Simulation summary

We ran r2SCAN with HSE06 band edges on a P atom occupying a Cr lattice site in SrCrO4 in I41/a (under the most favorable growth conditions for the defect) (remark: further charges may be stable) and found that its formation energy with Fermi level in mid gap is 1.31 eV.